With r²SCAN+rVV10, we obtain for PaS₄Y [C2/m, monoclinic] (at a temperature of 300 K) a median free path (heat carriers) of 61 nm, a median speed (heat carriers) of 2.7 km/s and a median lifetime (heat carriers) of 21 ps.
Calculations on C on O's site in Ti3W(PO4)6 [R3] (site 9b at 0.18 0.72 0.83) with r²SCAN with HSE06 band edges (remark: further charges may be stable) yield a transition level above valence band (+1/0) of 2.86 eV, a transition level below conduction band (+1/0) of 1.07 eV, a transition level above valence band (0/-1) of 3.46 eV and a transition level below conduction band (0/-1) of 0.48 eV.